Computed values

Hf2NiGa3 in Cm, No. 8 by r2SCAN => volume of the unit cell (Z = 2) 193.4 Å³
Ca5Co3Si4O16 in P-1 by r2SCAN+U => volume of the unit cell 353.1 Å³, number of atoms in the cell 28, volume per atom 12.61 Å³
PbCeBr6 in P-31c by r2SCAN+rVV10 => volume of the unit cell (Z = 2) 556.0 Å³, volume per atom 34.75 Å³
Cs6Au2O in P2_1/c, No. 14 by r2SCAN => volume of the unit cell 892.8 Å³, number of formula units Z 2
CaRuC in P4/nmm, No. 129 by PBEsol => volume of the unit cell 111.1 Å³, number of atoms in the cell 6
Li2IrF in R-3m by r2SCAN => volume of the unit cell (hexagonal axes, Z = 3) 132.2 Å³, volume per atom 11.02 Å³
PtCuB in R3m, No. 160 by r2SCAN+rVV10 => volume of the unit cell (hexagonal axes) 106.0 Å³, number of formula units Z 3
CaY4Au5 in P4/mmm, No. 123 by r2SCAN => volume of the unit cell 232.1 Å³, number of atoms in the cell 10
RuIr in P-6m2 by rev-vdW-DF2 => volume of the unit cell 27.89 Å³, number of formula units Z 1, volume per atom 13.94 Å³
Li2MgPb in Fm-3m, No. 225 by PBEsol => volume of the unit cell (Z = 4) 306.1 Å³
TiTaNi2Al4 in Pmm2, No. 25 by HSE06 => volume of the unit cell (Z = 1) 114.5 Å³, volume per atom 14.32 Å³
Ti2B in R3m, No. 160 by PBEsol => volume of the unit cell (hexagonal axes, Z = 6) 232.8 Å³, volume per atom 12.94 Å³
Mg4RhCu in P4/mmm by PBEsol => volume of the unit cell 101.9 Å³, number of atoms in the cell 6, volume per atom 16.98 Å³
GdNiSb2 in P4/nmm, No. 129 by PBEsol => volume of the unit cell 173.6 Å³, number of atoms in the cell 8
Tl2HSI in P4mm, No. 99 by r2SCAN+SOC => volume of the unit cell 149.0 Å³, number of atoms in the cell 5
zinc-blende BeSe in F-43m, No. 216 by MACE-MPA-0+D3(BJ) (machine-learned potential) => volume of the unit cell 137.3 Å³, number of atoms in the cell 8
SrCaCr2O8 in C2/m, No. 12 by PBEsol => volume of the unit cell 342.1 Å³, number of formula units Z 2
TlBi3In7SbS18 in Pm, No. 6 by HSE06+D3 => volume of the unit cell (30 atoms) 677.4 Å³
KFeHgAs in P4/nmm, No. 129 by r2SCAN => volume of the unit cell (Z = 2) 201.6 Å³
Li2ZnGeSe4 in I-4, No. 82 by r2SCAN => volume of the unit cell (Z = 2) 373.8 Å³, volume per atom 23.36 Å³
stannite Zn2CuGaSe4 in I-42m by PBEsol => volume of the unit cell 352.3 Å³, number of formula units Z 2, volume per atom 22.02 Å³
antifluorite Li2S by PBEsol => volume of the unit cell (Z = 4) 180.9 Å³
HfNb2In in P4/mmm by r2SCAN => volume of the unit cell 78.28 Å³, number of atoms in the cell 4, volume per atom 19.57 Å³
Ra2CmRuO6 in Fm-3m, No. 225 by r2SCAN => volume of the unit cell 621.6 Å³, number of atoms in the cell 40, volume per atom 15.54 Å³